r²SCAN+rVV10 gives Cr3N2 (space group R-3c) a unit cell volume (hexagonal axes) of 288.3 Å³ and a number of formula units Z of 6.

DFT-r2SCAN gives LiSi2N3 (space group Cmc2_1) a unit cell volume of 232.6 Å³, a number of atoms in the cell of 24 and a volume per atom of 9.690 Å³.

DFT-r2SCAN predicts that Nb4Mo (space group I4/m) has a unit cell volume (10 atoms) of 174.7 Å³ and a volume per atom of 17.47 Å³.

DFT-r2SCAN gives potassium difluorophosphate (space group Pnma) a unit cell volume (Z = 4) of 369.8 Å³.

DFT-r2SCAN gives Li2InPb (space group Fm-3m) a unit cell volume of 327.8 Å³, a number of atoms in the cell of 16 and a volume per atom of 20.49 Å³.

DFT-r2SCAN gives HfPt6Pb (space group P4/mmm) a unit cell volume (Z = 1) of 133.4 Å³ and a volume per atom of 16.67 Å³.

DFT-PBEsol predicts that CaPb2S3 (space group I4/mmm) has a unit cell volume (12 atoms) of 296.4 Å³.

r²SCAN+U predicts that Cu3MgV4O14 (space group P1) has a unit cell volume of 294.1 Å³ and a number of formula units Z of 1.

DFT-r2SCAN predicts that HfZrIr6 (space group P4/mmm) has a unit cell volume of 123.1 Å³ and a number of formula units Z of 1.

DFT-r2SCAN gives ordered Ta0.25Nb0.75W (space group I4mm) a unit cell volume (16 atoms) of 269.6 Å³ and a volume per atom of 16.85 Å³.

DFT-r2SCAN gives Zr2Co2Zn (space group P4/mbm) a unit cell volume (Z = 2) of 161.8 Å³.

r²SCAN+rVV10 gives NiPS4 (space group C2/m) a unit cell volume (Z = 2) of 208.3 Å³.

DFT-r2SCAN predicts that YRhGeH (space group P-6m2) has a unit cell volume (4 atoms) of 59.88 Å³.

DFT-r2SCAN gives La2MnIr3P4 (space group P-4m2) a unit cell volume (10 atoms) of 167.8 Å³ and a volume per atom of 16.78 Å³.

DFT-PBE predicts that TiTaNi4 (space group F-43m) has a unit cell volume (24 atoms) of 306.3 Å³.

DFT-r2SCAN gives Ag2CdGeS4 (space group Pmn21) a unit cell volume (16 atoms) of 367.7 Å³.

PET-OMAD-S (machine-learned potential) gives Ga3Al2Sb5 (space group R3m) a unit cell volume (hexagonal axes) of 862.8 Å³ and a number of atoms in the cell of 30.

DFT-PBEsol gives Heusler ScCu2In a unit cell volume of 250.2 Å³, a number of formula units Z of 4 and a volume per atom of 15.64 Å³.

DFT-r2SCAN predicts that BaMg4Si3 (space group P4/mmm) has a unit cell volume (8 atoms) of 182.6 Å³.

DFT-r2SCAN gives Sr2AgZn (space group P4/mmm) a unit cell volume of 117.6 Å³, a number of formula units Z of 1 and a volume per atom of 29.39 Å³.

PBE+U gives LiAgCrF6 (space group P-31c) a unit cell volume of 229.7 Å³ and a number of atoms in the cell of 18.

DFT (LDA) gives PbBi2TiO6 (space group R3) a unit cell volume (hexagonal axes, 30 atoms) of 438.3 Å³ and a volume per atom of 14.61 Å³.

rev-vdW-DF2 gives germanium monosulfide (space group Amm2) a unit cell volume (Z = 6) of 256.0 Å³.

PET-OMat-S (machine-learned potential) predicts that Ru8Si (space group I4/mmm) has a unit cell volume (Z = 2) of 247.0 Å³.